LaScAl$_2$ intermetallic (P4/mmm, #123); DFT-PBEsol; lowest optical phonon at the zone centre (negative if imaginary): 115.9 cm⁻¹